Computed values

Within r²SCAN + spin-orbit coupling, n-type conduction in ordered Ga0.25Al0.75Sb (P-43m) (remark: The undoped crystal's own electrons and holes change the coefficient by 10 μV/K or more up to 10¹⁸ per cm³ at 900 K, and the second set's often at heavier doping and lower temperature too. Those values hang on the gap, and on giving electrons and holes the same relaxation time. r2SCAN usually makes a gap too narrow. HSE06 gives these bands a gap of 0.90 eV) is found to have a maximum S²σ/τ at 300 K for abs(S) ≥ 100 μV/K of 1.4 ×10¹⁰ W/(m K² s) and a maximum S²σ/τ at 600 K for abs(S) ≥ 100 μV/K of 5.9 ×10¹⁰ W/(m K² s).
Within r²SCAN + spin-orbit coupling, n-type conduction in Ba2Ca2As2O (I4/mmm) (remark: The undoped crystal's own electrons and holes change the coefficient by 10 μV/K or more up to 10¹⁸ per cm³ at 900 K, and the second set's often at heavier doping and lower temperature too. Those values hang on the gap, and on giving electrons and holes the same relaxation time. r2SCAN usually makes a gap too narrow. HSE06 gives these bands a gap of 0.97 eV) is found to have a maximum PF/τ at 300 K of 2.9 ×10¹⁰ W/(m K² s), a maximum PF/τ at 600 K of 7.7 ×10¹⁰ W/(m K² s) and a maximum PF/τ at 900 K of 13 ×10¹⁰ W/(m K² s).
Within r²SCAN + spin-orbit coupling, holes in rutile MgF2 (P42/mnm) is found to have a maximum PF/τ at 300 K of 6.8 ×10¹⁰ W/(m K² s), a maximum PF/τ at 600 K of 19 ×10¹⁰ W/(m K² s) and a maximum PF/τ at 900 K of 32 ×10¹⁰ W/(m K² s).
Within r²SCAN + spin-orbit coupling, holes in Mg4CdSe5 (P3m1) is found to have a maximum S²σ/τ at 300 K for abs(S) ≥ 100 μV/K of 1.3 ×10¹⁰ W/(m K² s).
Within r²SCAN + spin-orbit coupling, electrons in Mg2TaN3 (Cmc21) is found to have a maximum S²σ/τ at 300 K for abs(S) ≥ 100 μV/K of 7.4 ×10¹⁰ W/(m K² s).
P-type transport in cubic K2LiAlF6 (Fm-3m) was studied in r²SCAN + spin-orbit coupling, where its maximum PF/τ at 300 K equals 32 ×10¹⁰ W/(m K² s), its maximum PF/τ at 600 K equals 40 ×10¹⁰ W/(m K² s) and its maximum PF/τ at 900 K equals 40 ×10¹⁰ W/(m K² s).
Electrons in AgZnInTe3 (Cm) was studied in r²SCAN + spin-orbit coupling (remark: The undoped crystal's own electrons and holes change the coefficient by 10 μV/K or more up to 10¹⁸ per cm³ at 900 K, and the second set's often at heavier doping and lower temperature too. Those values hang on the gap, and on giving electrons and holes the same relaxation time. r2SCAN usually makes a gap too narrow. HSE06 gives these bands a gap of 0.87 eV), where its maximum S²σ/τ at 300 K for abs(S) ≥ 100 μV/K equals 1.0 ×10¹⁰ W/(m K² s) and its maximum S²σ/τ at 600 K for abs(S) ≥ 100 μV/K equals 4.2 ×10¹⁰ W/(m K² s).
Within r²SCAN + spin-orbit coupling, n-type conduction in vimsite (calcium metaborate dihydrate) is found to have a maximum PF/τ at 300 K of 3.1 ×10¹⁰ W/(m K² s), a maximum PF/τ at 600 K of 8.5 ×10¹⁰ W/(m K² s) and a maximum PF/τ at 900 K of 15 ×10¹⁰ W/(m K² s).
Within r²SCAN + spin-orbit coupling, p-type transport in zirconium monobromide (R-3m) (remark: The undoped crystal's own electrons and holes change the coefficient by 10 μV/K or more up to 10²⁰ per cm³ at 300 K, up to 10²⁰ at 600 K and up to 10²⁰ at 900 K, and the second set's often at heavier doping and lower temperature too. Those values, of which some even have their sign reversed, hang on the gap, and on giving electrons and holes the same relaxation time. r2SCAN usually makes a gap too narrow. HSE06 gives these bands a gap of 0.13 eV) is found to have a maximum PF/τ at 300 K of 3.2 ×10¹⁰ W/(m K² s), a maximum PF/τ at 600 K of 4.1 ×10¹⁰ W/(m K² s) and a maximum PF/τ at 900 K of 4.7 ×10¹⁰ W/(m K² s).
Within HSE06, p-type transport in zircon-type holmium arsenate is found to have a maximum PF/τ at 300 K of 31 ×10¹⁰ W/(m K² s), a maximum PF/τ at 600 K of 57 ×10¹⁰ W/(m K² s) and a maximum PF/τ at 900 K of 66 ×10¹⁰ W/(m K² s).
Within r²SCAN + spin-orbit coupling, n-type conduction in TlAlO2 (Fd-3m) is found to have a maximum S²σ/τ at 300 K for abs(S) ≥ 100 μV/K of 2.6 ×10¹⁰ W/(m K² s).
N-type conduction in Ta2Pt3S8 (Pbam) was studied in HSE06 + spin-orbit coupling, where its maximum PF/τ at 300 K equals 12 ×10¹⁰ W/(m K² s), its maximum PF/τ at 600 K equals 24 ×10¹⁰ W/(m K² s) and its maximum PF/τ at 900 K equals 32 ×10¹⁰ W/(m K² s).